DFT results

Formula	Space group	Theory	Result
trigonal PtVTe3S	P3m1, no. 156	r²SCAN+D3(BJ)	bulk modulus B0 47 GPa
rhombohedral CaGeSi	R-3m, no. 166	r²SCAN	ωp 1.94 eV; rms band velocity at the Fermi level 4.33 ×10⁵ m/s; electrical resistivity times electron MFP 65.5 ×10⁻¹⁶ Ω m²; ħω_p,min 1.67 eV; largest principal plasma frequency 2.39 eV; ρ × λ (best axis) 52.6 ×10⁻¹⁶ Ω m²